{"formula": "tetragonal ScRh₂Si", "sg": "I4/mmm", "xc": "PET-OMAD-S (machine-learned potential)", "unit-cell volume (8 atoms) [Å³]": 112.5}
{"formula": "orthorhombic In₂GaN₃", "sg": "Cmc2₁", "xc": "PET-OMAD-S+D3(BJ) (machine-learned potential)", "unit-cell volume (Z = 4) [Å³]": 329.7}
{"formula": "monoclinic PbSnSSe", "sg": "Cm", "xc": "HSE06", "unit-cell volume [Å³]": 442.0, "number of atoms in the cell": 16, "volume per atom [Å³]": 27.62}
{"formula": "cubic Rb₂AuBr", "sg": "Fm3̄m", "xc": "vdW-DF3-opt2", "unit-cell volume (Z = 4) [Å³]": 544.9}